Simulation summary

Q: What does r²SCAN give for the (001) surface of BaNb2O6 (space group Pmma) (ending in 2 O over Nb2O2, from the bulk band edges)?
A: The VBM depth below vacuum is 6.76 eV.

Task: estimate the r2SCAN+rVV10 result for C₁₀H₈N₆Se₂Zn(130) (space group Cmce) (H-terminated, with HSe, C₂H (out of C₄H₂N), N, C, C₂HN (out of C₄H₂N), H, N, Zn, N and HSe beneath, from the bulk band edges).
Answer: VBM depth below vacuum 6.14 eV

Q: What does r²SCAN give for the (21-31) surface of In2WN4 (space group R-3)?
A: The VBM depth below vacuum is 5.50 eV.

Task: estimate the HSEsol result for a sheet of Sn₂SSe₃ (space group Pmn2₁) (2L) (remark: doubtful).
Answer: VBM depth below vacuum 6.54 eV